First-principles data

AuInI4 (space group I-4)
functional: r2SCAN+rVV10
valence-band separation E_v1 − E_v2: 0.00 eV

Rb2PrNpO6 (space group Fm-3m)
functional: r2SCAN
valence-band separation E_v1 − E_v2: 0.00 eV

Br6KRb2Tl3 (space group C2/m)
functional: r2SCAN+rVV10
valence-band separation E_v1 − E_v2: 0.00 eV

F19Ga3Sn5 (space group I4cm)
functional: r2SCAN
valence-band separation E_v1 − E_v2: 0.23 eV

BeH3K (space group P2_1/c)
functional: r2SCAN
valence-band separation E_v1 − E_v2: 0.66 eV

OsBeSi (space group I4mm)
functional: r2SCAN
valence-band separation E_v1 − E_v2: 2.02 eV

Tl2MgGeCl6 (space group R-3)
functional: r2SCAN+rVV10
valence-band separation E_v1 − E_v2: 0.63 eV

ZrPtPb (space group F-43m)
functional: r2SCAN
valence-band separation E_v1 − E_v2: 0.00 eV

AgH6Rb2Rh (space group P-3m1)
functional: r2SCAN
valence-band separation E_v1 − E_v2: 0.00 eV

KClO2 (space group Cmcm)
functional: r2SCAN
valence-band separation E_v1 − E_v2: 0.32 eV

Cl4HgRb2 (space group P2_1/m)
functional: r2SCAN+rVV10
valence-band separation E_v1 − E_v2: 0.00 eV

O3SbY3 (space group C2/m)
functional: r2SCAN
valence-band separation E_v1 − E_v2: 0.05 eV

KNaO8Re2 (space group C2/m)
functional: r2SCAN
valence-band separation E_v1 − E_v2: 0.00 eV

BaCl5LiRb2 (space group Cmc2_1)
functional: r2SCAN+rVV10
valence-band separation E_v1 − E_v2: 0.00 eV

CsHO4RaSi (space group P2_1)
functional: r2SCAN
valence-band separation E_v1 − E_v2: 0.00 eV

O15Pd4Sr7 (space group Pc)
functional: r2SCAN
valence-band separation E_v1 − E_v2: 0.00 eV

CdCeNa2Se4 (space group P2/m)
functional: r2SCAN+rVV10
valence-band separation E_v1 − E_v2: 0.15 eV

C12H8Ag2N8O6 (space group C2/c)
functional: r2SCAN+rVV10
valence-band separation E_v1 − E_v2: 0.00 eV

K2NaSbCl6 (space group P21/c)
functional: r2SCAN+rVV10
valence-band separation E_v1 − E_v2: 0.00 eV

BrCl3PtRb2 (space group Amm2)
functional: r2SCAN+rVV10
valence-band separation E_v1 − E_v2: 0.05 eV

C3H7N4Cl (space group C2/c)
functional: r2SCAN+rVV10
valence-band separation E_v1 − E_v2: 0.00 eV

C14H10N8S2 (space group P-1)
functional: r2SCAN+rVV10
valence-band separation E_v1 − E_v2: 0.06 eV

RbMg2Cl5 (space group Cmcm)
functional: r2SCAN+rVV10
valence-band separation E_v1 − E_v2: 0.24 eV

AlBrHgSe (space group P3m1)
functional: r2SCAN+rVV10
valence-band separation E_v1 − E_v2: 1.88 eV